Simulation summary

Crystal & Space group & Functional & Result \\
\hline
Ba3SrSn4O12 & Pmm2 & DFT-PBEsol & unit cell volume 279.2 Å³; number of formula units Z 1 \\
Sc2InAl3N6 & C2/m & DFT-PBE & conventional cell volume (24 atoms) 251.8 Å³ \\
MgSe & P42/mnm & PET-OMAD-S (machine-learned potential) & cell volume V (Z = 4) 218.2 Å³ \\
BaZrO3 & R-3 & DFT-PBEsol & volume of the conventional unit cell (hexagonal axes, 30 atoms) 479.8 Å³ \\